1. B<sub>3</sub>Ba<sub>2</sub>BrO<sub>9</sub>Sr<sub>3</sub> (space group C222<sub>1</sub>): a fit to the RPA's screening (on r2SCAN's bands) range-separation parameter 1.36 Å⁻¹
2. YIn3S6 (space group P21/m): a fit to the RPA's screening (on r2SCAN's bands) range-separation parameter 1.29 Å⁻¹